Calculated properties

With r2SCAN+U+rVV10, we obtain for RbNaFe2Cl6 (space group C2/c) a formation energy relative to the convex hull of 55 meV atom⁻¹ and a ρ of 2.68 g cm⁻³.
With r2SCAN+rVV10, we obtain for SbAsSe3 (space group Pnma) a formation energy relative to the convex hull of 14 meV atom⁻¹, a cohesive energy of 2.99 eV/atom, a ρ of 5.58 g cm⁻³ and a ΔE_f with SOC of -0.194 eV/atom.